Simulation summary

zincblende zinc polonide by PET-MAD-S 1.6 (machine-learned potential) → unit cell volume (8 atoms) 253.2 Å³
trigonal BGaP3Sb [#156] by PET-OMAD-S (machine-learned potential) → unit cell volume (6 atoms) 115.3 Å³
monoclinic GeN2OSi [#4] by DFT-PBE → unit cell volume 131.9 Å³, number of formula units Z 2, volume per atom 13.19 Å³
orthorhombic PtSi [Pnma] by PET-OMat-S (machine-learned potential) → unit cell volume 122.5 Å³, number of formula units Z 4
monoclinic HLuOSe [#11] by DFT-r2SCAN → unit cell volume 126.8 Å³, number of formula units Z 2, volume per atom 15.85 Å³
orthorhombic As5Ga2In3 [#44] by DFT-r2SCAN → unit cell volume 521.5 Å³, number of formula units Z 2, volume per atom 26.08 Å³
monoclinic Co2FePt3 [#12] by EAM (force field) → unit cell volume 154.2 Å³, number of formula units Z 2
Hf2ZrSe6 [C2/m] by PET-MAD-S 1.6+D3(BJ) (machine-learned potential) → unit cell volume 453.8 Å³, number of atoms in the cell 18
monoclinic GeO5SnZn [#15] by DFT-PBEsol → unit cell volume 417.9 Å³, number of atoms in the cell 32, volume per atom 13.06 Å³
orthorhombic BaSc2Se4 [#63] by r2SCAN+rVV10 → unit cell volume 717.4 Å³, number of formula units Z 4
trigonal BaCa2MgO8Si2 [#147] by DFT-r2SCAN → unit cell volume 173.5 Å³, number of formula units Z 1, volume per atom 12.39 Å³
triclinic GaKTe3 [#1] by r2SCAN+rVV10 → unit cell volume 377.3 Å³, number of atoms in the cell 10